Computed values

Compound & Symmetry & Case & Method & Remark & Result \\
\hline
In$_{4}$TeSe$_{2}$S & - & two-dimensional crystal & PBEsol & doubtful & electron affinity (EA) 4.29 eV \\
ZnHgMg$_{2}$S$_{4}$ & I-42m, #121 & (001) surface plane, terminated by half a layer of HgZn, with 2 S beneath, from the bulk band edges & r2SCAN & - & surface electron affinity (EA) 4.37 eV \\
RhLi$_{3}$H$_{6}$ & Pnma, #62 & (101) surface plane, terminated by H (out of LiH), with Li, Li (out of LiH) and 2 H beneath, from the bulk band edges & r2SCAN & - & surface electron affinity (EA) 2.65 eV \\
In$_{3}$Sc$_{2}$YSe$_{6}$ & C2/m, #12 & (10-1) surface plane, terminated by 2 Se, with Se beneath, from the bulk band edges & HSE06 & - & surface electron affinity (EA) 2.87 eV \\
1212-type Cu$_{2}$PrBa$_{2}$TlO$_{7}$ & - & (100) surface plane, terminated by Tl$_{0.5}$O (out of TlCu$_{2}$O$_{4}$), with Ba$_{2}$PrO$_{3}$ beneath, from the bulk band edges & r2SCAN & 4f levels left out & surface electron affinity (EA) 3.92 eV \\
SnSr$_{2}$ & Pnma, #62 & (100) surface plane, Sr-terminated, with Sr beneath, from the bulk band edges & r2SCAN & - & surface electron affinity (EA) 1.75 eV \\
MnNa$_{2}$GeO$_{4}$ & Pc, #7 & (011) surface plane, terminated by half a layer of Na, with Na and O beneath, from the bulk band edges & HSE06 & - & surface electron affinity (EA) 1.42 eV \\
Bi$_{2}$TlCl$_{7}$ & P-1, #2 & (100) surface plane, Cl-terminated, with Tl (out of TlCl) and Cl beneath, from the bulk band edges & HSE06 & - & surface electron affinity (EA) 3.69 eV \\
RhKCs$_{2}$Cl$_{6}$ & Fm-3m, #225 & (110) surface plane, slab thickness = 11.2 Å & PBEsol & - & surface electron affinity (EA) 4.10 eV \\
CuI & - & neutral vacancy on the iodine sublattice in a sheet, 36-atom supercell & HSE06 & - & electron affinity (EA) 5.02 eV \\
AlBa$_{2}$S$_{4}$ & P-1, #2 & (001) surface plane, Ba-terminated, with S beneath, from the bulk band edges & r2SCAN+rVV10 & - & surface electron affinity (EA) 1.78 eV \\
AlGaN$_{2}$ & P3m1, #156 & (10-10) surface plane, AlN-terminated, with GaN beneath, from the bulk band edges & r2SCAN & - & surface electron affinity (EA) 2.63 eV \\
Ba$_{2}$PdP$_{2}$O$_{8}$ & C2/m, #12 & (001) surface plane, O-terminated, with O and Ba beneath, from the bulk band edges & HSE06 & - & surface electron affinity (EA) 2.78 eV \\
SnP$_{2}$O$_{7}$ & P-1, #2 & (100) surface plane, terminated by 2 O, with O beneath, from the bulk band edges & r2SCAN & - & surface electron affinity (EA) 4.25 eV \\
C6H12N2O6P2Zn2 & P21/c & (011) surface, ending in half a plane of C over ONH3, from the bulk band edges & HSE06 & - & surface electron affinity (EA) -0.67 eV \\
PdRb$_{2}$H$_{2}$ & I4/mmm, #139 & (001) surface plane, slab thickness = 19.0 Å & r2SCAN & - & surface electron affinity (EA) 0.46 eV \\
ZnAg$_{2}$SiO$_{4}$ & Pc, #7 & (010) surface plane, O-terminated, with AgZnO beneath, from the bulk band edges & HSE06 & - & surface electron affinity (EA) 4.65 eV \\
SnPbTe$_{2}$ & P4/mmm, #123 & (100) surface plane, terminated by half a layer of PbTe, with SnTe beneath, from the bulk band edges & HSE06 & - & surface electron affinity (EA) 3.63 eV \\
PtSnTe & P213 & (210) surface, ending in Sn over Pt, from the bulk band edges & HSE06 & - & surface electron affinity (EA) 4.48 eV \\
BiBaO$_{2}$Cl & Cmcm, #63 & (010) surface plane, Cl-terminated, with Ba beneath, from the bulk band edges & r2SCAN & - & surface electron affinity (EA) 2.36 eV \\
VF5 & Pnma & (101) surface, ending in 3 F over V (out of VF), 2 F, 2 F, F (out of VF), VF2 and F, from the bulk band edges & HSE06 & - & surface electron affinity (EA) 6.87 eV \\
SiTe2 & I-42d & (110) surface, ending in SiTe2 over SiTe2, from the bulk band edges & r2SCAN+rVV10 & - & surface electron affinity (EA) 4.49 eV \\
C$_{16}$H$_{12}$CdCl$_{2}$N$_{4}$O$_{2}$ & C2/c, #15 & (10-1) surface plane, H-terminated, with H (out of CH), half a layer of C, C (out of CH), H (out of CH), half a layer of C, C (out of CH), H and C beneath, from the bulk band edges & HSE06 & - & surface electron affinity (EA) 1.83 eV \\
Li$_{2}$HCl & R-3m, #166 & (11-20) surface plane, slab thickness = 11.6 Å & PBEsol & - & surface electron affinity (EA) 1.77 eV \\